[DFT-r2SCAN] tetragonal TaAuPtPd (I-4m2): unit cell volume (8 atoms) = 127.1 Å³
[DFT-PBEsol] tetragonal SrCa3Hg2Ge2 (P-4m2): unit cell volume = 204.4 Å³, number of formula units Z = 1